Calculated properties

Calculations on Pr2MgNiO6 [P31c, No. 159] with r2SCAN, harmonic, at constant volume yield a harmonic heat capacity CV at 298 K (r2SCAN) of 190 J/(mol K).